{"formula": "cesium yttrium fluoride (Cs₃YF₆)", "sg": "#223", "xc": "r²SCAN", "enthalpy of formation [eV per atom]": -3.5}
{"formula": "CsCrAs", "sg": "P4/nmm", "xc": "r²SCAN+rVV10", "maximum local magnetic moment [μ_B]": 3.36, "saturation magnetization [T]": 0.00, "spin polarization ratio at the Fermi energy (absolute value) [%]": 0.0, "energy of the lowest non-ferromagnetic order relative to the ferromagnetic state [meV per magnetic atom]": -17}
{"formula": "InAlSiO4", "sg": "Pna21", "xc": "r²SCAN", "density ρ [g/cm³]": 3.66, "atomization energy per atom [eV per atom]": 5.82}
{"formula": "Na3As-type Na₃P", "case": "+2% biaxial strain in the (0001) plane", "xc": "PBEsol", "lowest ω_opt(Γ) (< 0 if imaginary) [cm^-1]": 87.99}
{"formula": "zinc blende GaP", "sg": "#216", "xc": "PBEsol+D3(BJ)", "conduction-band effective mass [mₑ]": 0.31, "measured": "electron mass 0.35 m_e (zincblende, X minimum)"}
{"formula": "GeO₂", "sg": "#162", "xc": "rev-vdW-DF2", "energy of exfoliation [meV/Å^2]": 13.6}
{"formula": "Nd₄N₃S", "sg": "#221", "xc": "r²SCAN+rVV10", "density ρ [g/cm³]": 7.20, "formation energy ΔEcp relative to the most competing phases [meV atom⁻¹]": 194, "electronic density of states at the Fermi level N(EF) [per eV per atom]": 0.16}
{"formula": "Na2CdSe2", "sg": "I-42d", "xc": "r²SCAN+rVV10", "density ρ [g/cm³]": 4.12, "atomization energy per atom [eV per atom]": 2.84}
{"formula": "cesium tungsten oxide (Cs₂W₂O₇)", "sg": "#14", "xc": "r²SCAN", "enthalpy of formation [eV per atom]": -2.4}
{"formula": "GeF₃", "sg": "#2", "xc": "r²SCAN", "calculated band gap [eV]": 5.1}
{"formula": "C", "sg": "#69", "case": "atomically thin sheet, 4 layers", "xc": "LDA", "cleaving energy [J/m²]": 0.1}
{"formula": "rutile SnO2", "sg": "P42/mnm", "xc": "HSE06", "calculated band gap [eV]": 2.9, "measured": "band gap 3.6 eV (tetragonal)"}
{"formula": "terbium nickel copper silicide (TbNi₂CuSi₆)", "sg": "#63", "xc": "r²SCAN", "atomic volume [Å3/atom]": 14}
{"formula": "Li₂Zn₃ intermetallic", "sg": "#213", "xc": "r²SCAN", "atomic volume [Å3/atom]": 14}
{"formula": "SnInScSiO₇", "sg": "#1", "xc": "LDA", "reciprocal of the direction-averaged inverse hole effective mass [mₑ]": 3.176}
{"formula": "Ru2RhSnSb2", "sg": "Cmmm", "xc": "a learned potential, on a structure that the potential relaxed and DFT didn't", "mean atomic volume of the structure optimised with a machine-learned potential and not with DFT [Å3/atom]": 19.09, "E_f (MLIP energy and geometry, not DFT-relaxed) [eV per atom]": -0.175, "ML-potential decomposition energy (negative if stable, structure relaxed by the potential and not by DFT) [meV atom⁻¹]": 189}